Simulation summary

Q: What does r2SCAN+rVV10 give for InSb<sub>2</sub>Te (space group R-3m, No. 166)?
A: The cell volume (hexagonal axes) is 347.6 Å³ and the number of atoms in the cell is 12.

Q: What does GGA-PBEsol give for Na<sub>3</sub>LuBr<sub>6</sub> (space group R3, No. 146)?
A: The cell volume (hexagonal axes, 30 atoms) is 895.7 Å³.